When In4Sb (P-3m1) is calculated with DFT-HSE06 (remark: doubtful: differences from other cells or methods may come from unequal k-meshes, smearings or other settings), the density of states within about 0.4 eV of the Fermi level is 0.418 states/eV per atom.

We ran AM05 on Sr3Mg2 (P4/mbm) and found that its density of states within about 0.4 eV of the Fermi level is 1.045 states/eV per atom.

When a neutral vacancy on the Si sublattice (V_{Si}) in YAuSi (P63/mmc) (24-atom supercell) is calculated with OFR2, the density of states within about 0.4 eV of the Fermi level is 0.469 states/eV per atom.

When HfScIr2 (P42/mmc) is calculated with vdW-DF3-opt2 (remark: doubtful: the cells may differ in a second way, such as a distortion that only some of them made, so their differences needn't come from the stated change), the density of states within about 0.4 eV of the Fermi level is 0.698 states/eV per atom.

We ran DFT (LDA) on P substituting for Se (site 1 of 2) in Nb2MoSe2Te4 (P3m1) (1 in 8) (remark: doubtful: the cells may differ in a second way, such as a distortion that only some of them made, so their differences needn't come from the stated change) and found that its density of states within about 0.4 eV of the Fermi level is 0.670 states/eV per atom.

When Nb4Ni3Ir5 (Pm) is calculated with DFT-PBEsol, the density of states within about 0.4 eV of the Fermi level is 1.027 states/eV per atom.

When L12 Pt3Cu (Pm-3m) is calculated with vdW-DF-cx (remark: doubtful), the density of states within about 0.4 eV of the Fermi level is 0.850 states/eV per atom.

When Al2TaC2 (C2/m) (C2/m-ordered) is calculated with HSE12s, the density of states within about 0.4 eV of the Fermi level is 0.242 states/eV per atom.